Calculated properties

HfLa₃Cs₃S₈ [#166] was studied in r2SCAN+rVV10 shifted to the HSE06 gap, where its long-wavelength index of refraction equals 2.17, its high-frequency dielectric constant ε_∞ equals 4.69, its n(589 nm) equals 2.28, its Δn (long-wavelength limit) equals 0.121, its optical birefringence at 589 nm equals 0.157 and its V_d equals 12.
When Al2CaO4 (P21/c) is measured, the refractive index is 1.643 (at 589 nm) and the size of the birefringence is 0.02 (single crystal, at 589 nm). Al₂CaO₄ [#4] was studied in r2SCAN shifted to the HSE06 gap, where its long-wavelength index of refraction equals 1.63, its high-frequency dielectric constant ε_∞ equals 2.66, its n(589 nm) equals 1.65, its Δn (long-wavelength limit) equals 0.013, its optical birefringence at 589 nm equals 0.013 and its V_d equals 60.
Within r2SCAN shifted to the HSE06 gap, FrH₂AsO₄ [#43] is found to have a long-wavelength index of refraction of 1.59, a high-frequency dielectric constant ε_∞ of 2.54, a n(589 nm) of 1.61, a Δn (long-wavelength limit) of 0.046, an optical birefringence at 589 nm of 0.047 and a V_d of 59.
Sn₂PbI₆ [#166] was studied in r2SCAN+rVV10 shifted to the HSE06 gap, where its long-wavelength index of refraction equals 2.57, its high-frequency dielectric constant ε_∞ equals 6.62, its n(589 nm) equals 2.83, its Δn (long-wavelength limit) equals 0.053, its optical birefringence at 589 nm equals 0.082 and its E_onset (direct absorption, α = 1/μm) equals 2.74 eV.
Pt₂ZnRb₂O₆ [#12] was studied in r2SCAN shifted to the HSE06 gap, where its long-wavelength index of refraction equals 2.13, its high-frequency dielectric constant ε_∞ equals 4.54, its n(589 nm) equals 2.21, its Δn (long-wavelength limit) equals 0.275, its optical birefringence at 589 nm equals 0.320 and its V_d equals 19.
FeCd₂GeO₄ [#1] was studied in r2SCAN+U shifted to the HSE06 gap, where its long-wavelength index of refraction equals 2.46, its high-frequency dielectric constant ε_∞ equals 6.06, its n(589 nm) equals 3.24, its Δn (long-wavelength limit) equals 0.210, its optical birefringence at 589 nm equals 0.884 and its E_onset (direct absorption, α = 1/μm) equals 2.01 eV.
Within r2SCAN+rVV10 shifted to the HSE06 gap, CuLaBaS₃ [#63] is found to have a long-wavelength index of refraction of 2.41, a high-frequency dielectric constant ε_∞ of 5.79, a n(589 nm) of 2.55, a Δn (long-wavelength limit) of 0.091, an optical birefringence at 589 nm of 0.102 and an E_onset (direct absorption, α = 1/μm) of 2.72 eV.
Within r2SCAN shifted to the HSE06 gap, Ca₅Ge₂As₆ [#55] is found to have a long-wavelength index of refraction of 3.44, a high-frequency dielectric constant ε_∞ of 11.8, a n(589 nm) of 3.59, a Δn (long-wavelength limit) of 0.118, an optical birefringence at 589 nm of 0.154 and an E_onset (direct absorption, α = 1/μm) of 0.74 eV.
PbZn₂Cs₄Ge [#38] was studied in r2SCAN shifted to the HSE06 gap with spin–orbit coupling, where its long-wavelength index of refraction equals 3.15, its high-frequency dielectric constant ε_∞ equals 9.89, its n(589 nm) equals 3.45, its Δn (long-wavelength limit) equals 0.726, its optical birefringence at 589 nm equals 0.950 and its E_onset (direct absorption, α = 1/μm) equals 1.06 eV.
HfCdBr₆ [#163] was studied in r2SCAN+rVV10 shifted to the HSE06 gap, where its long-wavelength index of refraction equals 2.03, its high-frequency dielectric constant ε_∞ equals 4.10, its n(589 nm) equals 2.10, its Δn (long-wavelength limit) equals 0.033, its optical birefringence at 589 nm equals 0.042 and its V_d equals 18.
Within r2SCAN+rVV10 shifted to the HSE06 gap, C₁₈H₁₂CrF₆ [#2] is found to have a long-wavelength index of refraction of 1.80, a high-frequency dielectric constant ε_∞ of 3.23, a n(589 nm) of 1.86, a Δn (long-wavelength limit) of 0.049, an optical birefringence at 589 nm of 0.088 and a V_d of 14.
C₁₄H₁₂Cl₂N₂ [#14] was studied in r2SCAN+rVV10 shifted to the HSE06 gap, where its long-wavelength index of refraction equals 1.94, its high-frequency dielectric constant ε_∞ equals 3.76, its n(589 nm) equals 2.09, its Δn (long-wavelength limit) equals 0.442, its optical birefringence at 589 nm equals 0.625 and its V_d equals 5.7.
Within r2SCAN+U shifted to the HSE06 gap, TiMn₂CoO₆ [#146] is found to have a long-wavelength index of refraction of 2.64, a high-frequency dielectric constant ε_∞ of 6.95, a n(589 nm) of 3.15, a Δn (long-wavelength limit) of 0.096, an optical birefringence at 589 nm of 0.124 and an E_onset (direct absorption, α = 1/μm) of 1.84 eV.
Within r2SCAN shifted to the HSE06 gap, Rb₃AcAs₂O₈ [#164] is found to have a long-wavelength index of refraction of 1.66, a high-frequency dielectric constant ε_∞ of 2.75, a n(589 nm) of 1.68, a Δn (long-wavelength limit) of 0.022, an optical birefringence at 589 nm of 0.023 and a V_d of 54.